{"compound": "In3Al2PAs4", "space_group": "Imm2", "method": "DFT-LDA", "remark": "doubtful: it includes the strain energy of another functional's geometry", "E_f [eV per atom]": -0.32}